SrCa2Ir [Cmcm] by the Boltzmann equation for a metal (on r2SCAN's electron-phonon coupling, with PBEsol's spin-orbit correction) → electron MFP at 300 K (r²SCAN, incl. SOC correction if any) 8.9 nm, phonon-limited electrical resistivity at 300 K (r2SCAN, including any spin-orbit correction) 32.78 uOhm cm, ρ(300 K) for 8 nm × 8 nm wire (r2SCAN, SOC-corrected where applicable) 52.9 uOhm cm, τ$_{Drude}$ (300 K, r2SCAN, SOC-corrected where applicable) 20.2 fs, maximum-to-minimum directional resistivity ratio 1.26, intrinsic (phonon-limited) resistivity along the easy transport direction at 300 K 28.98 uOhm cm